Computed values

According to PBEsol+D3(BJ), BiSbTe3 [Cm] has a unit-cell volume (10 atoms) of 308.6 Å³ and a volume per atom of 30.86 Å³.
According to SevenNet-0 (machine-learned potential), Ca2InO8Sc3 [Cm, #8] has a conventional cell volume of 346.4 Å³ and a number of formula units Z of 2.
At the PET-OMat-S (machine-learned potential) level, La3Sn [Pm-3m] shows a unit cell volume (4 atoms) of 128.2 Å³.
According to r²SCAN+rVV10, Cl3NaTl [R3, #146] has a volume of the unit cell (hexagonal axes, Z = 6) of 805.5 Å³.
At the SCAN+rVV10 level, GaInLi2O4 [I-4, #82] shows a conventional cell volume of 185.5 Å³ and a number of formula units Z of 2.
At the PET-OMat-S (machine-learned potential) level, Fe2NiPdPt2 [Cm, #8] shows a volume of the unit cell (12 atoms) of 156.6 Å³ and a volume per atom of 13.05 Å³.
According to r2SCAN meta-GGA, BaRuRhGe2 [I-4m2] has a unit-cell volume of 211.5 Å³ and a number of formula units Z of 2.
At the r2SCAN meta-GGA level, GeSiO4 [Cmmm] shows a unit cell volume (12 atoms) of 102.6 Å³ and a volume per atom of 8.550 Å³.
According to PBE+D3(BJ), Al4As5Ga [Imm2, #44] has a conventional cell volume of 457.8 Å³ and a number of formula units Z of 2.
According to r2SCAN meta-GGA, FeB-type lanthanum monosilicide has a conventional cell volume (Z = 4) of 206.9 Å³ and a volume per atom of 25.86 Å³.
At the r²SCAN+U level, Ge3MoO6 [P312, #149] shows a unit-cell volume of 275.2 Å³, a number of atoms in the cell of 20 and a volume per atom of 13.76 Å³.
At the r2SCAN meta-GGA level, Cu10HfLa [Pmmm, #47] shows a unit cell volume (12 atoms) of 173.6 Å³.
According to Stillinger-Weber (force field), Cd2HgSe3Te3Zn3 [P31m, #157] has a unit cell volume of 333.5 Å³ and a number of atoms in the cell of 12.
According to r²SCAN+rVV10, GdMg7Hg24PTe31 [R3m] has a unit cell volume (hexagonal axes) of 6593 Å³ and a number of atoms in the cell of 192.
According to r2SCAN meta-GGA, CaIrP [Pmc21, #26] has a conventional cell volume (12 atoms) of 232.6 Å³ and a volume per atom of 19.38 Å³.
At the SevenNet-0 (machine-learned potential) level, Sr3Ca5Ru2N8 [P1] shows a unit cell volume (18 atoms) of 306.4 Å³ and a volume per atom of 17.02 Å³.